Computed values

Crystal, Symmetry, Functional, Result
ThPb, R-3m, DFT-PBEsol, "volume of the conventional unit cell (hexagonal axes, 6 atoms) 175.0 Å³"
antiperovskite Ca3NSb, -, DFT-r2SCAN, unit cell volume 113.8 Å³; number of formula units Z 1